Computed values

formula & symmetry & case & theory & result \\
\hline
tetragonal AgAl3As2Se2 & P-4m2, no. 115 & conduction-band electrons & HSE06 + SOC & Seebeck coefficient (1e+18 cm⁻³ doping, 300 K) -269 μV/K; Seebeck coefficient (1e+19 cm⁻³ doping, 300 K) -115 μV/K; Seebeck coefficient (1e+20 cm⁻³ doping, 300 K) -74 μV/K \\
orthorhombic Ca2AgGe3 & Fmmm, no. 69 & - & r2SCAN & number of electrons in occupied 4d states per Ag atom 9.8; DOS-weighted average of E − EF over occupied Ag 4d states -5.77 eV; number of electrons in occupied 4s states per Ge atom 1.5; DOS-weighted average of E − EF over occupied Ge 4s states -9.16 eV; number of electrons in occupied 4p states per Ge atom 3.4; DOS-weighted average of E − EF over occupied Ge 4p states -3.09 eV \\
TiCuSb & I4/mmm & (001) surface, 20.1 Å film & r2SCAN & mean nearest-neighbour (NN) spacing 2.724 Å; film thickness t from the outermost nuclear positions 17.79 Å; minimum interatomic distance 2.699 Å \\
monoclinic Rb3NdHo2Te6 & C2/m, no. 12 & - & r²SCAN+rVV10 & me* along b 0.42 m0; me* along a 0.42 m0; conduction-band effective mass normal to the (001) plane 0.72 m0 \\